Q: What does rev-vdW-DF2 give for HfPtS4 (space group C2/m)?
A: The unit cell volume is 244.0 Å³ and the number of formula units Z is 2.

Q: What does r2SCAN+rVV10 give for chalcopyrite CuGaS2?
A: The unit cell volume is 293.9 Å³, the number of atoms in the cell is 16 and the volume per atom is 18.37 Å³.

Q: What does DFT (PBEsol) give for NaMg14V (space group P-6m2)?
A: The unit cell volume (Z = 1) is 356.4 Å³.

Task: estimate the DFT (PBEsol) result for Cs2VCl5Br (space group I4mm).
Answer: unit cell volume 528.5 Å³ and number of formula units Z 2

Task: estimate the DFT (PBEsol) result for Nb4CoSi (space group P4/mcc).
Answer: unit cell volume (Z = 2) 187.2 Å³

Q: What does r2SCAN meta-GGA give for VW (space group P21/m)?
A: The unit cell volume is 58.30 Å³, the number of formula units Z is 2 and the volume per atom is 14.58 Å³.

Task: estimate the r2SCAN+rVV10 result for CdZnInOF5 (space group Pca21).
Answer: unit cell volume 436.7 Å³ and number of atoms in the cell 36

Q: What does r2SCAN meta-GGA give for K2Th2O5 (space group C2/m)?
A: The unit cell volume (Z = 2) is 359.8 Å³.

Task: estimate the DFT-LDA result for Ba3MgTa2O9 (space group P-3m1).
Answer: unit cell volume 196.6 Å³, number of formula units Z 1 and volume per atom 13.11 Å³

Task: estimate the DFT-LDA result for MgZrSb2 (space group R-3m).
Answer: unit cell volume (hexagonal axes) 293.6 Å³, number of formula units Z 3 and volume per atom 24.47 Å³

Task: estimate the DFT (PBEsol) result for BaMgYWO6 (space group Cm).
Answer: unit cell volume (20 atoms) 262.2 Å³

Task: estimate the rigid-ion Morse (force field) result for Ba2TiSnO6 (space group P4/mmm).
Answer: unit cell volume 134.2 Å³, number of atoms in the cell 10 and volume per atom 13.42 Å³

Task: estimate the HISS result for TiV5W2 (space group I4/mmm).
Answer: unit cell volume (Z = 2) 226.1 Å³ and volume per atom 14.13 Å³

Q: What does HSE06 hybrid DFT give for SrMg2H6 (space group P4/mmm)?
A: The unit cell volume (Z = 1) is 114.3 Å³.

Q: What does r2SCAN+rVV10 give for Ga3Ge2As3H4Cl4 (space group P3m1)?
A: The unit cell volume is 343.7 Å³ and the number of atoms in the cell is 16.

Task: estimate the CHGNet 0.3.0 (machine-learned potential) result for scheelite-type LuVO4 (space group I41/a).
Answer: unit cell volume (Z = 4) 279.0 Å³

Task: estimate the DFT (PBEsol) result for Ti2Ga5 (space group P4/mbm).
Answer: unit cell volume (Z = 2) 227.2 Å³ and volume per atom 16.23 Å³

Task: estimate the DFT (PBE) result for ScGaN2 (space group Pmmn).
Answer: unit cell volume (8 atoms) 85.51 Å³ and volume per atom 10.69 Å³

Task: estimate the SevenNet-l3i5 (machine-learned potential) result for Cs2CaSnO4 (space group P1).
Answer: unit cell volume (Z = 3) 436.5 Å³ and volume per atom 18.19 Å³

Task: estimate the DFT (PBEsol) result for Ba2YMoO6 (space group Fm-3m).
Answer: unit cell volume 579.3 Å³, number of formula units Z 4 and volume per atom 14.48 Å³

Task: estimate the r2SCANh result for CuAgGa2Br8 (space group C2).
Answer: unit cell volume (24 atoms) 765.3 Å³ and volume per atom 31.89 Å³

Q: What does r2SCAN+rVV10 give for Tl2Cd2GaTa3O14 (space group C2/m)?
A: The unit cell volume (Z = 2) is 542.1 Å³.

Task: estimate the r2SCAN meta-GGA result for NbAu (space group P4/nmm).
Answer: unit cell volume (8 atoms) 142.2 Å³

Task: estimate the HSE06 hybrid DFT result for LiV3O8 (space group P21/m).
Answer: unit cell volume (Z = 2) 272.6 Å³